DFT results

* Zr-Ta-In compound Zr4TaIn3 [No. 139]: r2SCAN imaginary part of the interband dielectric function at 3 eV 16, imaginary part of the interband dielectric function at 5 eV 9.7
* SrRhPdSnSb [P4/nmm], 119Sn Mössbauer spectrum: r2SCAN Sn Mössbauer shift δ (w.r.t. CaSnO3 or SnO2) 1.84 mm/s, quadrupolar splitting for Sn 1.23 mm/s, Sn-site Vzz -14.8 ×10²¹ V/m², ηQ(Sn) 0.00
* Ca-Mg-Ag compound Ca4MgAg5 [No. 123]: r2SCAN reflectivity at 450 nm 66 %, reflectivity at 550 nm 75 %, reflectivity at 633 nm 75 %, reflectivity at 650 nm 75 %
* BaSr3Pd [Pm-3m]: mBEEF calculated VBM–CBM gap 0.0 eV
* CrErTeO6 [No. 163]: r2SCAN+U root-mean-square displacement of erbium along the c axis at 298 K 0.058 Å, rms thermal displacement of Er atoms normal to the c axis at 298 K 0.067 Å, root-mean-square displacement of chromium along the c axis at 298 K 0.066 Å, rms thermal displacement of Cr atoms normal to the c axis at 298 K 0.053 Å, root-mean-square displacement of tellurium along the c axis at 298 K 0.058 Å, rms thermal displacement of Te atoms normal to the c axis at 298 K 0.050 Å
* cesium bismuth molybdenum selenide (CsBiMoSe5) [No. 143]: r2SCAN calculated VBM–CBM gap 0.9 eV
* Pd2Si(10-10) [P-62m] on top of TiSe(10-10) [P63/mmc]: r2SCAN+rVV10 work of interfacial separation 2.08 J/m^2, smallest cross-interface atomic separation 2.55 Å, ΔΦ (Pd2Si relative to TiSe) 0.757 eV
* BaSrZnTeO6 [P4/nmm]: HSE06 calculated minimum direct band gap 2.99 eV, calculated band-gap energy (incl. SOC) 2.99 eV